First-principles data

## Nb$_{3}$S$_{6}$Ti (P6$_{3}$22)
DFT-r2SCAN results
magnetic moment per atom: 0.10 Bohr magnetons per atom

## ClHMgO (P6$_{3}$mc)
HSE06+D3 results
magnetic moment per atom: 0.00 Bohr magnetons per atom

## DyZn (Pm-3m)
DFT-r2SCAN results
remark: 4f moments left out
magnetic moment per atom: 0.00 Bohr magnetons per atom

## orthorhombic FeYb$_{2}$SbO$_{7}$ (Imma)
r2SCAN+U results
magnetic moment per atom: 0.18 Bohr magnetons per atom